Computed values

| formula | space group | functional | result | experiment |
|---|---|---|---|---|
| Cs5AuPoO2 | P4/mmm | r2SCAN+rVV10 | energy above hull 0.0 meV/atom; cohesive energy 2.94 eV/atom; density 5.30 g/cm³; formation energy with spin-orbit coupling -1.155 eV/atom | - |
| Br6 Fr2 K1 La1 | Fm-3m, No. 225 | r2SCAN+rVV10 | energy above hull 38 meV/atom; density 4.31 g/cm³; formation energy with spin-orbit coupling -2.100 eV/atom | - |
| Cl4 Cs3 Cu1 | Pmn21, No. 31 | r2SCAN+rVV10 | energy above hull 104 meV/atom; cohesive energy 3.29 eV/atom; density 3.10 g/cm³ | - |
| Bi1 F3 | Cmcm, No. 63 | r2SCAN+rVV10 | energy above hull 54 meV/atom; cohesive energy 3.92 eV/atom; density 8.58 g/cm³; formation energy with spin-orbit coupling -2.466 eV/atom | Bi1 F3 (cubic D03 type, Fm-3m): density 8.73 g/cm³; Bi1 F3 (phase not stated): cohesive energy 3.47 eV per atom (heats of formation), formation enthalpy -217.6 kcal/mol (298 K) |
| C4H9NO2 | C2/c | r2SCAN+rVV10 | energy above hull 68 meV/atom; cohesive energy 4.36 eV/atom; density 1.33 g/cm³ | - |
| Ag2 Bi1 F8 K1 | P-1, No. 2 | r²SCAN | energy above hull 52 meV/atom; cohesive energy 3.33 eV/atom; density 5.48 g/cm³; formation energy with spin-orbit coupling -1.960 eV/atom | - |
| Cu1 F5 Li1 | C2/c, No. 15 | r²SCAN | energy above hull 68 meV/atom; cohesive energy 3.23 eV/atom; density 3.20 g/cm³ | - |
| Y12GaAl7 | I4/mcm | r²SCAN | energy above hull 0.0 meV/atom; cohesive energy 4.31 eV/atom; density 4.17 g/cm³ | - |